K5AuCSe in R3m was studied in GGA-PBE (remark: doubtful), where its conventional cell volume (hexagonal axes) equals 975.6 Å³ and its number of formula units Z equals 3.
FeGeIrO6 in P-31c was studied in r²SCAN+U, where its conventional cell volume (18 atoms) equals 183.8 Å³ and its volume per atom equals 10.21 Å³.
WGe2 in Fddd was studied in r²SCAN, where its conventional cell volume (24 atoms) equals 362.8 Å³ and its volume per atom equals 15.12 Å³.
Rh4B3 in Pnma was studied in r²SCAN, where its conventional cell volume (Z = 4) equals 294.3 Å³.
NaSiBO4 in I-4 was studied in r²SCAN, where its conventional cell volume equals 149.2 Å³ and its number of formula units Z equals 2.
Within r²SCAN+rVV10, BaSF in C2/m is found to have a conventional cell volume (12 atoms) of 268.2 Å³ and a volume per atom of 22.35 Å³.
Within MACE-MPA-0 (machine-learned potential), barium aluminum lead sulfide (Ba2AlPbS6) in P4/mmm is found to have a conventional cell volume (10 atoms) of 256.5 Å³.
Within SCAN+rVV10, RhIrPt2 intermetallic in F222 is found to have a conventional cell volume of 225.2 Å³ and a number of formula units Z of 4.